compound & symmetry & method & bulk modulus K [GPa] \\
\hline
double perovskite Pb₂FeMoO₆ & - & MACE-MPA-0 (machine-learned potential) & 159 \\
Sc$_6$Al$_2$O & No. 225 & r2SCAN meta-GGA & 84 \\
ZrMoGeS$_6$ & No. 156 & rVV10 & 43 \\
La$_2$PdCuSi$_4$ & No. 38 & MACE-MPA-0 (machine-learned potential) & 92 \\
Li4MnFe3O8 & C2/m & r2SCAN+U & 127 \\
barium pyroarsenate & No. 2 & r2SCAN meta-GGA & 45 \\
HfAg2Zn & Fm-3m & r2SCAN meta-GGA & 127 \\
MoCoRh5Pb & Pmmm & GGA-PBEsol & 245 \\